r²SCAN+U run on MoLa3O7 (space group Cmcm) finished: formation enthalpy = -3.30 eV atom⁻¹